Computed values

CoAsS (Pmn21); r²SCAN; ΔE_hull 0.0 meV/atom; atomization energy per atom 4.00 eV/atom; calculated density 6.25 g/cc [experiment: CoAsS (cobaltite, Pca21): density = 6.3 g/cm³ (specific gravity)]
Al4CdP4Se (No. 160), 600 K; r²SCAN; a-axis lattice thermal conductivity 9.9 W m-1 K-1; b-axis lattice thermal conductivity 9.9 W m-1 K-1; c-axis lattice thermal conductivity 2.4 W m-1 K-1